Simulation summary

Task: estimate the r2SCAN with HSE06 band edges result for Ba vacancy in Ba3(PO4)2 (space group R-3m) (site 6c at 0 0 0.21, in the growth that favours it most).
Answer: formation energy in the -1 charge state with the Fermi level at the valence band maximum 3.38 eV and formation energy in the -2 charge state with the Fermi level at the valence band maximum 5.00 eV

Task: estimate the r2SCAN+rVV10 result for hexagonal Si$_3$N$_4$(10-10) deposited on Bi$_2$Te$_2$Se(0001).
Answer: ideal work of separation 0.676 J m⁻², shortest nearest-neighbour distance across the interface 2.19 Å and interfacial dipole shift 1.22 eV

Task: estimate the DFT (r2SCAN) result for Bi4V2O11 (space group C2).
Answer: energy above the ground-state hull 33 meV/atom, cohesive energy E$_c$ 4.78 eV per atom, density 7.88 g/cm³ and ΔE$_f$ with SOC -1.741 eV per atom

Q: What does r2SCAN+U give for Ag1 Cu2 F8 Sr1 (space group I-4, No. 82)?
A: The energy above the ground-state hull is 115 meV/atom and the density is 4.88 g/cm³.

Q: What does hybrid DFT (HSE06) give for sulfur replacing nitrogen neighboring boron replacing gallium (S$_{N}$–B$_{Ga}$) in hexagonal gallium(III) nitride (remark: shallow levels aren't counted)?
A: The charge state stable across the entire band gap is 1 e.

Q: What does r2SCAN+rVV10 give for Hf2 Si3 (space group I-4m2, No. 119)?
A: The density is 8.96 g/cm³, the energy relative to the most stable decomposition products is 4 meV/atom, the cohesive energy E$_c$ is 6.27 eV per atom and the DOS at the Fermi level is 0.27 per eV per atom.

Q: What does r2SCAN+rVV10 shifted to the HSE06 gap give for Cu1 Pa1 Se4 Tl2 (space group P2/m, No. 10)?
A: The refractive index n (λ → ∞) is 3.44, the high-frequency dielectric constant ε$_∞$ is 11.8, the refractive index at 589 nm is 3.35, the optical anisotropy Δn in the long-wavelength limit is 0.438, the birefringence value (Δn) at λ = 589 nm is 0.414 and the direct-transition absorption onset at α = 1 × 10⁴ cm⁻¹ is 0.87 eV.

Task: estimate the PET-OMat-S (machine-learned potential) result for Zn6SSe2Te3 (space group Pm) (-3% biaxial strain in the (001) plane).
Answer: elastic strain energy 16.31 meV/atom and average in-plane stress (tensile positive) -3.531 GPa

Task: estimate the r2SCAN+rVV10 with HSE06 band edges result for the Al$_3$Sc(111)/LiGaO$_2$(010) (β-NaFeO2 type) interface.
Answer: n-type barrier height 0.99 eV

Q: What does DFT (r2SCAN) give for Cd1 Cu3 F12 K2 (space group R-3m, No. 166)?
A: The atomic volume is 14.4 Å³/atom.

Task: estimate the r2SCAN+rVV10 with HSE06 band edges result for a hydrogen interstitial defect (H$_{i}$) in skippenite (Bi$_2$TeSe$_2$).
Answer: (-/+) level relative to the valence band maximum 0.95 eV and (-/+) level's depth below the conduction band minimum 0.24 eV

Task: estimate the DFT (r2SCAN) result for B1 Ga1 O4 Sr1 (space group Pbam, No. 55).
Answer: average Bader volume per Sr atom 17.9 Å^3, average Bader volume per Ga atom 9.0 Å^3, average Bader volume per B atom 1.7 Å^3 and average Bader volume per O atom 18.1 Å^3

Q: What does DFT (r2SCAN) give for Ce1 Gd1 O2 S1 (space group P3m1, No. 156)?
A: The absolute value of the nuclear quadrupole coupling constant of sulfur is 2.12 MHz and the highest NQR transition frequency for S is 1.06 MHz.

Task: estimate the BEEF-vdW result for Ca1 Ge1 Zn1 (space group P6$_3$/mmc, No. 194).
Answer: mean density of states in a window of roughly ±0.2 eV centred on E$_F$ 0.193 states/eV per atom

Q: What does r2SCAN+rVV10 give for C$_{18}$H$_{38}$FeN$_{14}$Ni (space group P-1, No. 2)?
A: The magnetization is 0.040 T.

Q: What does r2SCAN+D4 give for Nb1 Te4 Ti1 (space group C2/m, No. 12)?
A: The atomic volume is 27.5 Å³/atom.